Task: estimate the r2SCAN result for ScAu3 (space group I4/mmm).
Answer: interband ε2 (0.5 eV) 43, interband ε2 (0.75 eV) 45, interband ε2 (1 eV) 39, interband ε2 (1.25 eV) 20, interband ε2 (1.5 eV) 14 and interband ε2 (2 eV) 11

Q: What does r2SCAN give for the Fe-Pd-Pt compound Fe₂Pd₃Pt (space group Cmmm)?
A: The interband ε2 (0.5 eV) is 78, the interband ε2 (0.75 eV) is 49, the interband ε2 (1 eV) is 40, the interband ε2 (1.25 eV) is 37, the interband ε2 (1.5 eV) is 34 and the interband ε2 (2 eV) is 26.

Q: What does r2SCAN give for Pt12Cu3Ga (space group P4/mmm)?
A: The interband ε2 (3 eV) is 11 and the interband ε2 (5 eV) is 5.0.

Task: estimate the r2SCAN+rVV10 result for Nb2NiSe4S2 (space group C2/m).
Answer: interband ε2 (3 eV) 9.0 and interband ε2 (5 eV) 11

Q: What does r2SCAN give for Nb₃GeC₂ (space group P6₃/mmc)?
A: The interband ε2 (0.5 eV) is 111, the interband ε2 (0.75 eV) is 79, the interband ε2 (1 eV) is 52, the interband ε2 (1.25 eV) is 30, the interband ε2 (1.5 eV) is 24 and the interband ε2 (2 eV) is 22.

Task: estimate the r2SCAN result for the Mg-Ni-In compound MgNiIn (space group Pnma).
Answer: interband ε2 (0.5 eV) 68, interband ε2 (0.75 eV) 44, interband ε2 (1 eV) 32, interband ε2 (1.25 eV) 25, interband ε2 (1.5 eV) 24 and interband ε2 (2 eV) 13

Q: What does r2SCAN give for the Ta-Nb-Mo compound TaNb₂Mo (space group P4/mmm)?
A: The interband ε2 (0.5 eV) is 41, the interband ε2 (0.75 eV) is 27, the interband ε2 (1 eV) is 28, the interband ε2 (1.25 eV) is 19, the interband ε2 (1.5 eV) is 19 and the interband ε2 (2 eV) is 22.

Q: What does r2SCAN give for ZrTiCS (space group P-3m1)?
A: The interband ε2 (3 eV) is 9.5 and the interband ε2 (5 eV) is 11.

Task: estimate the r2SCAN result for the Ca-Rh-Zn compound Ca₂RhZn₃ (space group P6₃/mmc).
Answer: interband ε2 (3 eV) 9.2 and interband ε2 (5 eV) 3.9

Q: What does r2SCAN give for La2Ir (space group Pnma)?
A: The interband ε2 (0.5 eV) is 59, the interband ε2 (0.75 eV) is 41, the interband ε2 (1 eV) is 29, the interband ε2 (1.25 eV) is 24, the interband ε2 (1.5 eV) is 19 and the interband ε2 (2 eV) is 14.

Q: What does r2SCAN give for the Ag-Zn-Al compound Ag₅Zn₆Al (space group C2/m)?
A: The interband ε2 (3 eV) is 8.8 and the interband ε2 (5 eV) is 3.0.

Task: estimate the r2SCAN result for the indium hafnium sulfide In₂Hf₃S₆ (space group C2/m).
Answer: interband ε2 (0.5 eV) 24, interband ε2 (0.75 eV) 9.2, interband ε2 (1 eV) 6.0, interband ε2 (1.25 eV) 2.7, interband ε2 (1.5 eV) 2.5 and interband ε2 (2 eV) 2.2

Task: estimate the r2SCAN result for the Rh-Co-Ga compound Rh₂CoGa (space group P4/mmm).
Answer: interband ε2 (0.5 eV) 54, interband ε2 (0.75 eV) 34, interband ε2 (1 eV) 28, interband ε2 (1.25 eV) 26, interband ε2 (1.5 eV) 26 and interband ε2 (2 eV) 22

Task: estimate the r2SCAN result for the Ta-W-Mo compound Ta₃WMo₈ (space group Immm).
Answer: interband ε2 (3 eV) 25 and interband ε2 (5 eV) 21

Task: estimate the r2SCAN result for the Y-Ag-In compound Y₅Ag₄In (space group P4/mmm).
Answer: interband ε2 (3 eV) 9.3 and interband ε2 (5 eV) 4.9

Q: What does r2SCAN give for the Hf-Au-Al compound Hf₂AuAl₂ (space group C2/m)?
A: The interband ε2 (0.5 eV) is 69, the interband ε2 (0.75 eV) is 45, the interband ε2 (1 eV) is 34, the interband ε2 (1.25 eV) is 30, the interband ε2 (1.5 eV) is 24 and the interband ε2 (2 eV) is 19.

Q: What does r2SCAN give for the titanium vanadium carbide TiVC (space group Pnma)?
A: The interband ε2 (0.5 eV) is 26, the interband ε2 (0.75 eV) is 30, the interband ε2 (1 eV) is 27, the interband ε2 (1.25 eV) is 23, the interband ε2 (1.5 eV) is 23 and the interband ε2 (2 eV) is 19.

Task: estimate the r2SCAN result for the barium gallium tin germanide Ba₂Ga₄SnGe₃ (space group P-4m2).
Answer: interband ε2 (0.5 eV) 29, interband ε2 (0.75 eV) 22, interband ε2 (1 eV) 21, interband ε2 (1.25 eV) 16, interband ε2 (1.5 eV) 17 and interband ε2 (2 eV) 20

Q: What does r2SCAN give for Hf4CTe5 (space group C2/m)?
A: The interband ε2 (0.5 eV) is 20, the interband ε2 (0.75 eV) is 18, the interband ε2 (1 eV) is 13, the interband ε2 (1.25 eV) is 8.9, the interband ε2 (1.5 eV) is 7.5 and the interband ε2 (2 eV) is 8.1.

Q: What does r2SCAN give for Pd5AgGa (space group P4/mmm)?
A: The interband ε2 (3 eV) is 10 and the interband ε2 (5 eV) is 5.1.

Q: What does r2SCAN give for the Ni-Rh-Pt compound Ni₂RhPt (space group I4/mmm)?
A: The interband ε2 (3 eV) is 12 and the interband ε2 (5 eV) is 4.9.

Task: estimate the r2SCAN result for the Ta-Nb compound Ta₃Nb₂ (space group I4/mmm).
Answer: interband ε2 (0.5 eV) 12, interband ε2 (0.75 eV) 6.0, interband ε2 (1 eV) 6.5, interband ε2 (1.25 eV) 8.3, interband ε2 (1.5 eV) 8.5 and interband ε2 (2 eV) 8.6

Q: What does r2SCAN give for the thorium iridium germanide Th₃Ir₂Ge₄ (space group C2/m)?
A: The interband ε2 (3 eV) is 16 and the interband ε2 (5 eV) is 12.

Task: estimate the r2SCAN result for the Ba-Au-Al-Sn compound Ba₂Au₃Al₄Sn (space group P-4m2).
Answer: interband ε2 (3 eV) 12 and interband ε2 (5 eV) 5.7

Task: estimate the r2SCAN result for Ba3Au4Sn4 (space group Immm).
Answer: interband ε2 (0.5 eV) 45, interband ε2 (0.75 eV) 45, interband ε2 (1 eV) 31, interband ε2 (1.25 eV) 25, interband ε2 (1.5 eV) 21 and interband ε2 (2 eV) 12

Task: estimate the r2SCAN result for the calcium germanide Ca₂Ge₃ (space group Cmcm).
Answer: interband ε2 (0.5 eV) 23, interband ε2 (0.75 eV) 19, interband ε2 (1 eV) 19, interband ε2 (1.25 eV) 20, interband ε2 (1.5 eV) 20 and interband ε2 (2 eV) 15

Q: What does r2SCAN give for the aluminum selenide Al₅Se₈ (space group F-43m)?
A: The interband ε2 (3 eV) is 0.60 and the interband ε2 (5 eV) is 10.

Task: estimate the r2SCAN result for ThAl2 (space group P6/mmm).
Answer: interband ε2 (3 eV) 15 and interband ε2 (5 eV) 11

Q: What does r2SCAN+rVV10 give for the lanthanum lead selenide La₂PbSe (space group I4₁/amd)?
A: The interband ε2 (0.5 eV) is 25, the interband ε2 (0.75 eV) is 21, the interband ε2 (1 eV) is 17, the interband ε2 (1.25 eV) is 15, the interband ε2 (1.5 eV) is 13 and the interband ε2 (2 eV) is 9.1.

Task: estimate the r2SCAN+rVV10 result for the Pd-Sn-Bi compound PdSnBi (space group F-43m).
Answer: interband ε2 (3 eV) 9.5 and interband ε2 (5 eV) 6.8

Task: estimate the r2SCAN result for the yttrium palladium germanide Y₄Pd₃Ge (space group Pmm2).
Answer: interband ε2 (0.5 eV) 41, interband ε2 (0.75 eV) 32, interband ε2 (1 eV) 36, interband ε2 (1.25 eV) 27, interband ε2 (1.5 eV) 22 and interband ε2 (2 eV) 13

Q: What does r2SCAN give for the Mg-Au-Sn compound MgAu₈Sn₂ (space group Immm)?
A: The interband ε2 (0.5 eV) is 135, the interband ε2 (0.75 eV) is 95, the interband ε2 (1 eV) is 64, the interband ε2 (1.25 eV) is 35, the interband ε2 (1.5 eV) is 23 and the interband ε2 (2 eV) is 14.